{"formula": "Sc8Ru3Rh4", "sg": "Pm-3m", "xc": "r2SCAN meta-GGA", "volume of the conventional unit cell (Z = 1) [Å³]": 260.6, "volume per atom [Å³]": 17.37}
{"formula": "Y2ScGe2", "sg": "P4/mbm", "xc": "r2SCAN meta-GGA", "cell volume [Å³]": 229.3, "number of atoms in the cell": 10}